{"compound": "1:2 ordered perovskite Ba₃MgTa₂O₉", "method": "HSE06", "ion-clamped dielectric constant": 4.06, "lowest zone-center optical phonon frequency [cm^-1]": 97, "highest phonon frequency at Γ with the non-analytical term correction [cm^-1]": 828}
{"compound": "La₃YS₆", "space_group": "R-3", "method": "HSE06", "ion-clamped dielectric constant": 5.07, "refractive index n": 2.25, "birefringence δ": 0.060, "below-gap reflectance": 0.148, "high-frequency polarizability α∞ [Å³ per formula unit]": 39.5}
{"compound": "SrAl2C2", "space_group": "P-3m1", "method": "HSE06", "ion-clamped dielectric constant": 8.01, "refractive index n": 2.83, "birefringence δ": 0.152, "below-gap reflectance": 0.228, "high-frequency polarizability α∞ [Å³ per formula unit]": 11.8}
{"compound": "Zn₂Ta₂O₇", "space_group": "C2/m", "method": "HSE06", "ion-clamped dielectric constant": 3.60, "refractive index n": 1.90, "birefringence δ": 0.040, "below-gap reflectance": 0.096, "high-frequency polarizability α∞ [Å³ per formula unit]": 16.4}
{"compound": "Rb2In2B2P4O16(OH)2", "space_group": "P-1", "method": "HSE06", "ion-clamped dielectric constant": 2.54, "refractive index n": 1.59, "birefringence δ": 0.015, "below-gap reflectance": 0.052, "high-frequency polarizability α∞ [Å³ per formula unit]": 30.2}
{"compound": "DyTiO₃Cl", "space_group": "C2/m", "method": "r2SCAN", "ion-clamped dielectric constant": 4.29, "ionic dielectric constant": 15.4, "refractive index n": 2.07, "birefringence δ": 0.117, "below-gap reflectance": 0.122, "high-frequency polarizability α∞ [Å³ per formula unit]": 11.1}
{"compound": "Ca3ZnMnO6", "space_group": "R-3c", "method": "HSE06", "ion-clamped dielectric constant": 4.16, "refractive index n": 2.04, "birefringence δ": 0.119, "below-gap reflectance": 0.117, "high-frequency polarizability α∞ [Å³ per formula unit]": 15.6}
{"compound": "CsDyZnSe₃", "space_group": "Cmcm", "method": "HSE06", "ion-clamped dielectric constant": 4.94, "refractive index n": 2.22, "birefringence δ": 0.287, "below-gap reflectance": 0.144, "high-frequency polarizability α∞ [Å³ per formula unit]": 24.0}
{"compound": "CoSb2O4", "space_group": "P42/m", "method": "r2SCAN+U and PBEsol+U", "ion-clamped dielectric constant": 5.21, "ionic dielectric constant": 5.24, "refractive index n": 2.28, "birefringence δ": 0.058, "below-gap reflectance": 0.153, "high-frequency polarizability α∞ [Å³ per formula unit]": 15.2}
{"compound": "CaBiO(PO₄)", "space_group": "P-1", "method": "HSE06", "ion-clamped dielectric constant": 3.39, "refractive index n": 1.84, "birefringence δ": 0.101, "below-gap reflectance": 0.088, "high-frequency polarizability α∞ [Å³ per formula unit]": 11.8}
{"compound": "Zn₂Mo₃O₈", "space_group": "P6₃mc", "method": "HSE06", "ion-clamped dielectric constant": 5.68, "refractive index n": 2.38, "birefringence δ": 0.513, "below-gap reflectance": 0.167, "high-frequency polarizability α∞ [Å³ per formula unit]": 20.8}
{"compound": "MgMnN₂", "space_group": "R-3m", "method": "HSE06", "ion-clamped dielectric constant": 9.85, "refractive index n": 3.14, "birefringence δ": 0.905, "below-gap reflectance": 0.267, "high-frequency polarizability α∞ [Å³ per formula unit]": 6.45}
{"compound": "CaAl2As2", "space_group": "R-3m", "method": "r2SCAN", "ion-clamped dielectric constant": 9.74, "ionic dielectric constant": 4.89, "refractive index n": 3.12, "birefringence δ": 0.072, "below-gap reflectance": 0.265, "high-frequency polarizability α∞ [Å³ per formula unit]": 20.7}
{"compound": "Ag₂Ga₂Te₃S", "space_group": "C2", "method": "HSE06", "ion-clamped dielectric constant": 8.09, "refractive index n": 2.84, "birefringence δ": 0.044, "below-gap reflectance": 0.230, "high-frequency polarizability α∞ [Å³ per formula unit]": 37.1}
{"compound": "RbNdO2", "space_group": "R-3m", "method": "r2SCAN", "ion-clamped dielectric constant": 3.58, "ionic dielectric constant": 13.4, "refractive index n": 1.89, "birefringence δ": 0.148, "below-gap reflectance": 0.095, "high-frequency polarizability α∞ [Å³ per formula unit]": 8.33}
{"compound": "HgBeSe2", "space_group": "I-42d", "method": "HSE06", "ion-clamped dielectric constant": 7.39, "refractive index n": 2.72, "birefringence δ": 0.144, "below-gap reflectance": 0.214, "high-frequency polarizability α∞ [Å³ per formula unit]": 14.5}